Computed values

crystal  symmetry  theory  result
Ba1 O9 Rb1 Sc1 Si3  P2_1/c, no. 14  r2SCAN  average electron effective mass 0.54 m_0
Ca1 Ga4 Pd2 Ru1  R-3m, no. 166  r2SCAN  Ru 4d orbital occupancy per atom 7.6; centre of gravity of the occupied Ru 4d states with respect to the Fermi energy -2.49 eV; Pd 4d orbital occupancy per atom 9.3; centre of gravity of the occupied Pd 4d states with respect to the Fermi energy -3.81 eV; Ga 4s orbital occupancy per atom 1.2; centre of gravity of the occupied Ga 4s states with respect to the Fermi energy -6.81 eV